Computed values

Pt4MgBa2Sb3 in P-4m2 | r²SCAN | energy above hull: 37 meV/atom | cohesive energy: 4.54 eV/atom | states at Fermi level: 0.44 per eV per atom | unenhanced Sommerfeld coefficient: 10.4 mJ/(mol K²) | density: 10.08 g/cm³ | formation energy with spin-orbit coupling: -0.888 eV/atom
Ni2La3Si2N3 in I4/mmm | r²SCAN | energy above hull: 0.0 meV/atom | cohesive energy: 5.75 eV/atom | states at Fermi level: 0.37 per eV per atom | unenhanced Sommerfeld coefficient: 8.8 mJ/(mol K²) | density: 6.59 g/cm³
Mn2RuAl in F-43m | r²SCAN | energy above hull: 17 meV/atom | cohesive energy: 4.47 eV/atom | states at Fermi level: 0.34 per eV per atom | unenhanced Sommerfeld coefficient: 3.16 mJ/(mol K²) | density: 7.12 g/cm³
Zn6AgSc2 in P6/mmm | r²SCAN | energy above hull: 64 meV/atom | cohesive energy: 2.45 eV/atom | states at Fermi level: 0.50 per eV per atom | unenhanced Sommerfeld coefficient: 10.53 mJ/(mol K²) | density: 6.59 g/cm³
Ga9Pt2Sc3 in Immm | r²SCAN | energy above hull: 57 meV/atom | cohesive energy: 4.15 eV/atom | states at Fermi level: 0.32 per eV per atom | unenhanced Sommerfeld coefficient: 10.4 mJ/(mol K²) | density: 8.04 g/cm³ | formation energy with spin-orbit coupling: -0.646 eV/atom
CaP3 in P-1 | r²SCAN | energy above hull: 0.0 meV/atom | cohesive energy: 3.81 eV/atom | states at Fermi level: 0.004 per eV per atom | unenhanced Sommerfeld coefficient: 0.04 mJ/(mol K²) | density: 2.72 g/cm³
CuPdZrSc in F-43m | r²SCAN | energy above hull: 85 meV/atom | cohesive energy: 4.88 eV/atom | states at Fermi level: 0.82 per eV per atom | unenhanced Sommerfeld coefficient: 7.76 mJ/(mol K²) | density: 7.15 g/cm³
Pd in I4/mmm | r²SCAN | energy above hull: 50 meV/atom | cohesive energy: 4.05 eV/atom | states at Fermi level: 1.43 per eV per atom | unenhanced Sommerfeld coefficient: 3.37 mJ/(mol K²) | density: 11.75 g/cm³ [observed: Pd (Fm-3m): cohesive energy = 3.936 eV per atom (0 K), Sommerfeld coefficient = 9.57 mJ/(mol K²), density = 12.02 g/cm³ (wrought metal)]
PdIrCe2Ge4 in Amm2 | r²SCAN | energy above hull: 16 meV/atom | cohesive energy: 5.17 eV/atom | states at Fermi level: 0.62 per eV per atom | unenhanced Sommerfeld coefficient: 11.68 mJ/(mol K²) | density: 8.82 g/cm³ | formation energy with spin-orbit coupling: -0.827 eV/atom
ZnMgLiF6 in P42nm | r²SCAN | energy above hull: 43 meV/atom | cohesive energy: 3.92 eV/atom | states at Fermi level: 0.70 per eV per atom | unenhanced Sommerfeld coefficient: 14.94 mJ/(mol K²) | density: 3.65 g/cm³
Mg2Ca10Ba in Fmmm | r²SCAN | energy above hull: 65 meV/atom | cohesive energy: 1.99 eV/atom | states at Fermi level: 1.15 per eV per atom | unenhanced Sommerfeld coefficient: 35.4 mJ/(mol K²) | density: 1.76 g/cm³
Zn10LaBa in Pmmm | r²SCAN | energy above hull: 39 meV/atom | cohesive energy: 1.99 eV/atom | states at Fermi level: 0.35 per eV per atom | unenhanced Sommerfeld coefficient: 10.0 mJ/(mol K²) | density: 6.88 g/cm³